First-principles data

Pt2Er in Fd-3m was studied in r2SCAN+D4, where its volume of the unit cell (24 atoms) equals 435.6 Å³ and its volume per atom equals 18.15 Å³.
Within DFT (PBE), WO2 in P21/c is found to have a volume of the unit cell of 122.2 Å³ and a number of formula units Z of 4.
wurtzite cadmium monosulfide in P63mc was studied in vdW-DF3-opt2, where its unit cell volume (Z = 2) equals 101.0 Å³.
Within r2SCAN meta-GGA, RhIr in Pmmm is found to have a volume of the unit cell of 84.17 Å³ and a number of formula units Z of 3.
tungstia (WO3) in P6mm was studied in r2SCAN+U, where its volume of the unit cell (12 atoms) equals 182.0 Å³.
CuAu-type IrNb was studied in optB86b-vdW, where its unit cell volume equals 31.62 Å³ and its number of formula units Z equals 1.
Within MACE-MPA-0 (machine-learned potential), Ba2Ca3Bi2O2 in P-4m2 is found to have a volume of the unit cell of 269.0 Å³ and a number of formula units Z of 1.
ordered Hf0.2Ti0.8Se2 in P-3m1 was studied in PBE+D3(BJ), where its unit cell volume (15 atoms) equals 318.1 Å³ and its volume per atom equals 21.21 Å³.
AlIn2O4 in P-3m1 was studied in r2SCAN meta-GGA, where its cell volume equals 849.1 Å³ and its number of atoms in the cell equals 70.
AuAgCa2As2 in Pmmn was studied in DFT (PBEsol), where its unit cell volume (12 atoms) equals 261.2 Å³.
W3Mo3Co4Be2C2 in F-43m was studied in DFT (PBEsol), where its conventional cell volume (112 atoms) equals 1269 Å³ and its volume per atom equals 11.33 Å³.
WSi7C8 in P3m1 was studied in GFN1-xTB (tight binding), where its cell volume (16 atoms) equals 185.3 Å³.
Within r2SCAN meta-GGA, AlNi2PtSc4 in R-3m is found to have a cell volume V (hexagonal axes) of 413.0 Å³, a number of formula units Z of 3 and a volume per atom of 17.21 Å³.
Within DFT-LDA, CdMgTe2 in P3m1 is found to have a unit cell volume of 132.2 Å³ and a number of formula units Z of 1.
InIr6HfB in P4/nmm was studied in r2SCAN meta-GGA, where its volume of the conventional unit cell (18 atoms) equals 261.7 Å³ and its volume per atom equals 14.54 Å³.
Within r2SCAN meta-GGA, Al5CuRh4 in P4/mmm is found to have a cell volume V of 131.6 Å³, a number of atoms in the cell of 10 and a volume per atom of 13.16 Å³.
Within r2SCAN meta-GGA, In4Al2Sb3As3 in P-4m2 is found to have a unit cell volume (Z = 1) of 357.2 Å³.
Co2La2Si in R-3m was studied in DFT-LDA, where its unit-cell volume (hexagonal axes, Z = 3) equals 329.9 Å³ and its volume per atom equals 21.99 Å³.
Zn2CdMg2S5 in Pmm2 was studied in r2SCAN meta-GGA, where its cell volume V equals 437.2 Å³, its number of formula units Z equals 2 and its volume per atom equals 21.86 Å³.
Within r2SCAN meta-GGA, MgDy2S4 in Pbam is found to have a conventional cell volume of 298.5 Å³ and a number of atoms in the cell of 14.
Within r2SCAN+rVV10, C7H7Ag2BrO8S in P-1 is found to have a cell volume (Z = 2) of 580.8 Å³.
Within DFT (PBEsol), ordered Cd0.5Zn0.5Sn0.5Ge0.5O3 in R3 is found to have a conventional cell volume (hexagonal axes) of 343.4 Å³ and a number of atoms in the cell of 30.
Mo3Mg2O8 in P63mc was studied in HSE06 hybrid DFT, where its cell volume V (26 atoms) equals 282.4 Å³.
Within DFT (PBEsol), CuPd6Sb2 in P-62m is found to have a volume of the unit cell of 142.2 Å³ and a number of atoms in the cell of 9.
Ni6Fe2N in Fm-3m was studied in DFT (PBEsol), where its volume of the conventional unit cell (36 atoms) equals 371.9 Å³.
Cd2Ge2N3I3 in R3 was studied in r2SCAN meta-GGA, where its volume of the unit cell (hexagonal axes) equals 737.6 Å³ and its number of formula units Z equals 3.
V3Mo2 in R-3m was studied in PET-OMat-S (machine-learned potential), where its conventional cell volume (hexagonal axes) equals 214.9 Å³, its number of formula units Z equals 3 and its volume per atom equals 14.32 Å³.
ZrY5Sb6 in C2/m was studied in r2SCAN+rVV10, where its volume of the unit cell equals 684.5 Å³ and its number of formula units Z equals 2.
Within DFT (PBE), WZrN2 in R-3m is found to have a volume of the unit cell (hexagonal axes, Z = 3) of 132.9 Å³ and a volume per atom of 11.07 Å³.
CsCNO in Pnma was studied in DFT (PBEsol), where its conventional cell volume (16 atoms) equals 374.0 Å³.
SnCdS2 in P4mm was studied in DFT-LDA, where its unit-cell volume (4 atoms) equals 90.21 Å³.
TiHf2O in Cc was studied in DFT (PBEsol), where its conventional cell volume (16 atoms) equals 250.3 Å³.